Pb4Au2Sr3 in C2/m
functional: SOGGA
unit cell volume (Z = 2): 526.1 Å³
volume per atom: 29.23 Å³